{"compound": "La4NS3", "space_group": "I4/mmm", "method": "r²SCAN", "3p orbital population per S atom (occupied states)": 4.5, "band center ε_3p − EF of occupied S states [eV]": -4.64}
{"compound": "Cl4Cs2I2V", "space_group": "Immm", "method": "r2SCAN+U+rVV10", "5p orbital population per Cs atom (occupied states)": 6.0, "barycentre of the filled part of the Cs 5p band referenced to the valence band edge Ev [eV]": -7.04, "3d orbital population per V atom (occupied states)": 3.4, "barycentre of the filled part of the V 3d band referenced to the valence band edge Ev [eV]": -2.81, "5p orbital population per I atom (occupied states)": 5.4, "barycentre of the filled part of the I 5p band referenced to the valence band edge Ev [eV]": -0.95}
{"compound": "2H-BaNiO3", "space_group": "P63/mmc", "method": "r2SCAN+U", "5p orbital population per Ba atom (occupied states)": 5.9, "barycentre of the filled part of the Ba 5p band referenced to the valence band edge Ev [eV]": -10.51, "3d orbital population per Ni atom (occupied states)": 8.0, "barycentre of the filled part of the Ni 3d band referenced to the valence band edge Ev [eV]": -3.62, "2p orbital population per O atom (occupied states)": 5.0, "barycentre of the filled part of the O 2p band referenced to the valence band edge Ev [eV]": -2.20}
{"compound": "TiNbSb (titanium niobium antimonide)", "space_group": "I4/mmm", "method": "r²SCAN", "3d orbital population per Ti atom (occupied states)": 3.0, "band center ε_3d − EF of occupied Ti states [eV]": -1.65, "4d orbital population per Nb atom (occupied states)": 4.4, "band center ε_4d − EF of occupied Nb states [eV]": -2.21, "5s orbital population per Sb atom (occupied states)": 1.5, "band center ε_5s − EF of occupied Sb states [eV]": -10.47}
{"compound": "Y2Mg2Zn15", "space_group": "R-3m", "method": "r²SCAN", "4d orbital population per Y atom (occupied states)": 3.0, "band center ε_4d − EF of occupied Y states [eV]": -2.01, "3d orbital population per Zn atom (occupied states)": 10, "band center ε_3d − EF of occupied Zn states [eV]": -7.76}
{"compound": "Rb3La2AcSe6 (rubidium lanthanum actinium selenide)", "space_group": "C2/m", "method": "r2SCAN+rVV10", "5f orbital population per Ac atom (occupied states)": 0.5, "barycentre of the filled part of the Ac 5f band referenced to the valence band edge Ev [eV]": -1.91, "4p orbital population per Se atom (occupied states)": 4.9, "barycentre of the filled part of the Se 4p band referenced to the valence band edge Ev [eV]": -0.96}
{"compound": "Sc2Ni2Si (scandium nickel silicide)", "space_group": "Immm", "method": "r²SCAN", "3d orbital population per Sc atom (occupied states)": 1.9, "band center ε_3d − EF of occupied Sc states [eV]": -2.21, "3d orbital population per Ni atom (occupied states)": 8.9, "band center ε_3d − EF of occupied Ni states [eV]": -2.37, "3p orbital population per Si atom (occupied states)": 3.4, "band center ε_3p − EF of occupied Si states [eV]": -3.53}
{"compound": "Tl3In3CrCl8 (thallium indium chromium chloride)", "space_group": "C2/m", "method": "r2SCAN+U+rVV10", "6s orbital population per Tl atom (occupied states)": 1.9, "barycentre of the filled part of the Tl 6s band referenced to the valence band edge Ev [eV]": -4.49, "6p orbital population per Tl atom (occupied states)": 0.8, "5s orbital population per In atom (occupied states)": 1.9, "barycentre of the filled part of the In 5s band referenced to the valence band edge Ev [eV]": -2.72, "5p orbital population per In atom (occupied states)": 0.8}
{"compound": "Ga2SSe2", "space_group": "Cc", "method": "r²SCAN", "4s orbital population per Ga atom (occupied states)": 1.0, "barycentre of the filled part of the Ga 4s band referenced to the valence band edge Ev [eV]": -7.68, "4p orbital population per Ga atom (occupied states)": 1.7, "4p orbital population per Se atom (occupied states)": 4.4, "barycentre of the filled part of the Se 4p band referenced to the valence band edge Ev [eV]": -2.71, "3p orbital population per S atom (occupied states)": 4.5}
{"compound": "Ti2NbSe4 (titanium niobium selenide)", "space_group": "C2/m", "method": "r²SCAN", "3d orbital population per Ti atom (occupied states)": 2.8, "band center ε_3d − EF of occupied Ti states [eV]": -2.44, "4d orbital population per Nb atom (occupied states)": 4.2, "band center ε_4d − EF of occupied Nb states [eV]": -2.55, "4p orbital population per Se atom (occupied states)": 4.5, "band center ε_4p − EF of occupied Se states [eV]": -4.06}
{"compound": "Zr4GaC2Bi", "space_group": "P-6m2", "method": "r²SCAN", "2p orbital population per C atom (occupied states)": 3.3, "band center ε_2p − EF of occupied C states [eV]": -3.38, "6s orbital population per Bi atom (occupied states)": 1.7, "band center ε_6s − EF of occupied Bi states [eV]": -11.80, "6p orbital population per Bi atom (occupied states)": 3.4, "band center ε_6p − EF of occupied Bi states [eV]": -3.70}
{"compound": "Zr8Pd3Au", "space_group": "P4/mmm", "method": "r²SCAN", "4d orbital population per Zr atom (occupied states)": 3.0, "band center ε_4d − EF of occupied Zr states [eV]": -1.71, "4d orbital population per Pd atom (occupied states)": 9.2, "band center ε_4d − EF of occupied Pd states [eV]": -3.83, "5d orbital population per Au atom (occupied states)": 9.6, "band center ε_5d − EF of occupied Au states [eV]": -5.25}